{"formula": "FeB-type lanthanum monosilicide", "sg": "Pnma", "case": "(210) surface, outermost layer Si, subsurface La", "xc": "r²SCAN", "mean tensile surface stress (τ_11 + τ_22)/2 [N/m]": 1.1}